Simulation summary

We ran DFT-r2SCAN on YCu2As2O4Se2 in C2/m and found that its magnetization M is 0.00 μ_B/atom.